Computed values

monoclinic Sb1 Se4 Y1 [C2/m, no. 12] by r2SCAN+rVV10 => net magnetic moment 0.00 μB per formula unit
cubic C1 Gd6 Mg17 Sn6 [Fm3̄m, no. 225] by PBE+U => net magnetic moment 0.00 μB per formula unit
orthorhombic Al1 Be1 O4 Tl1 [Pnma, no. 62] by r2SCAN => net magnetic moment 0.00 μB per formula unit
B2 ZrZn by r2SCAN => net magnetic moment 0.00 μB per formula unit